## barium tellurite (BaTeO3) (P2_1/m)
r2SCAN+rVV10 results
unit cell volume (10 atoms): 183.2 Å³
volume per atom: 18.32 Å³

## CuOsSc2 (P4/mmm)
OFR2 results
unit cell volume: 66.37 Å³
number of atoms in the cell: 4

## AsNiPZr2 (P6_3/mmc)
PET-OMat-S (machine-learned potential) results
volume of the unit cell: 170.3 Å³
number of formula units Z: 2
volume per atom: 17.03 Å³

## AlB5N6 (Amm2)
PBE+D3(BJ) results
unit cell volume (Z = 2): 229.4 Å³
volume per atom: 9.557 Å³

## Co6Ir (R-3m)
PBEsol results
unit-cell volume (hexagonal axes, 21 atoms): 235.0 Å³

## Na2HgGeSe4 (I-4)
r2SCAN results
unit cell volume (Z = 2): 462.7 Å³

## AlN6Ta3 (R-3)
r2SCAN+rVV10 results
conventional cell volume (hexagonal axes, 60 atoms): 656.4 Å³

## K3Nb2O9Ta (Amm2)
PBEsol results
unit cell volume: 383.0 Å³
number of formula units Z: 2
volume per atom: 12.77 Å³

## KMnCrSe2 (P42/mmc)
r2SCAN results
unit cell volume: 238.1 Å³
number of atoms in the cell: 10

## Hf3Zn5 (Cmmm)
r2SCAN+rVV10 results
volume of the conventional unit cell (16 atoms): 266.6 Å³

## GeHf3O8 (P2/m)
TM results
conventional cell volume: 140.8 Å³
number of atoms in the cell: 12

## Co2MnFe3(PO4)6 (R3)
r2SCAN+U results
cell volume (hexagonal axes, 108 atoms): 1271 Å³

## PbSe2Zn (P-6m2)
rev-vdW-DF2 results
unit-cell volume (8 atoms): 247.3 Å³
volume per atom: 30.92 Å³

## NbNi8V3 (Immm)
r2SCAN results
cell volume: 281.4 Å³
number of atoms in the cell: 24

## B4Cr5 (Immm)
r2SCAN results
unit-cell volume (18 atoms): 157.3 Å³

## Ca2Pd2Zn (Immm)
HSE12 results
conventional cell volume (Z = 2): 218.0 Å³

## Ta15Al (Pm-3m)
r2SCAN results
volume of the conventional unit cell (Z = 1): 287.0 Å³
volume per atom: 17.94 Å³

## Al5CuRu (P-6m2)
PBE results
conventional cell volume (14 atoms): 212.5 Å³

## N2Nb2OS (P-1)
LDA results
unit cell volume: 141.1 Å³
number of formula units Z: 2
volume per atom: 11.76 Å³

## CNNaO (R3m)
SCAN results
unit cell volume (hexagonal axes): 162.3 Å³
number of atoms in the cell: 12
volume per atom: 13.52 Å³

## Ba2LaNbO6 (C2/m)
r2SCAN results
unit cell volume: 323.6 Å³
number of formula units Z: 2

## MnAlF5 (Cmcm)
HSE06 results
volume of the conventional unit cell (28 atoms): 341.9 Å³

## InNb6Ti (Pm-3)
PBEsol results
volume of the conventional unit cell (8 atoms): 142.7 Å³

## Ti6MnCo (Pmmm)
PBEsol results
volume of the conventional unit cell: 115.9 Å³
number of formula units Z: 1
volume per atom: 14.49 Å³